Mg1 S1 Se2 Zn2 (P3m1) by r2SCAN → volume of the conventional unit cell 110.6 Å³, number of atoms in the cell 6, volume per atom 18.43 Å³
Li2Zn3SiAs4 (I-42m) by r2SCAN → conventional cell volume 376.4 Å³, number of atoms in the cell 20
Ni1 Sm1 Zn1 (P-62m) by r2SCAN → unit cell volume 164.2 Å³, number of atoms in the cell 9, volume per atom 18.24 Å³
As1 N3 Nb4 (C2) by PET-MAD-S 1.6 (machine-learned potential) → cell volume 202.7 Å³, number of atoms in the cell 16
Mo1 Nb1 Ru4 Ti2 (P4/mmm) by optPBE-vdW → volume of the unit cell (8 atoms) 121.5 Å³
Ag1 Cu1 In2 Se4 (I-4) by HSE06 → unit cell volume 424.2 Å³, number of atoms in the cell 16
Ag1 Ga1 Pd2 (P4/mmm) by r2SCAN → unit cell volume 60.81 Å³, number of formula units Z 1, volume per atom 15.20 Å³
WMoRuNi (Pmm2) by PBEsol → unit-cell volume (4 atoms) 54.90 Å³
Bi1 Mn3 Rh4 (I4/mmm) by r²SCAN+rVV10 → volume of the unit cell 239.8 Å³, number of atoms in the cell 16
Si2 Sn3 (Imma) by PBEsol → unit-cell volume 565.5 Å³, number of atoms in the cell 20
1T-TiS2 (P-3m1) by rev-vdW-DF2 → cell volume (Z = 1) 55.93 Å³, volume per atom 18.64 Å³
CuO (P42/mmc) by PBE → unit-cell volume 44.98 Å³, number of atoms in the cell 4
Ga1 Ge1 La2 (Fm-3m) by mBEEF → unit cell volume 416.4 Å³, number of formula units Z 4, volume per atom 26.03 Å³
Au1 In1 Y1 Zn1 (F-43m) by PET-OMAD-S (machine-learned potential) → volume of the unit cell 316.9 Å³, number of atoms in the cell 16, volume per atom 19.80 Å³
Cs4 F12 Ni3 Sr1 (R-3m) by PBE+U → volume of the conventional unit cell (hexagonal axes, Z = 3) 1099 Å³
Zr2HfO6 (P-3m1) by MACE-MPA-0 (machine-learned potential) → unit-cell volume 101.3 Å³, number of atoms in the cell 9
YGaO3 (R3c) by MACE-MPA-0 (machine-learned potential) → volume of the conventional unit cell (hexagonal axes) 352.9 Å³, number of formula units Z 6
Cr1 F5 Fr1 (Pnma) by r²SCAN+U → cell volume V (28 atoms) 499.5 Å³
AlB2-type TiB2 by BLYP → cell volume V 26.46 Å³, number of atoms in the cell 3, volume per atom 8.821 Å³
stannite-type Cu2CdSnTe4 by PBEsol → volume of the conventional unit cell (16 atoms) 471.9 Å³
TaNi2 (I4/mmm) by PBE → cell volume 79.62 Å³, number of atoms in the cell 6
AgPbTeF (P4/nmm) by r2SCAN → conventional cell volume 181.4 Å³, number of atoms in the cell 8, volume per atom 22.67 Å³
RbTlS2 (P-6m2) by SCAN+rVV10 → cell volume V 124.8 Å³, number of atoms in the cell 4, volume per atom 31.20 Å³
Ge1 I6 Th1 (P-31c) by r²SCAN+rVV10 → cell volume V (16 atoms) 678.2 Å³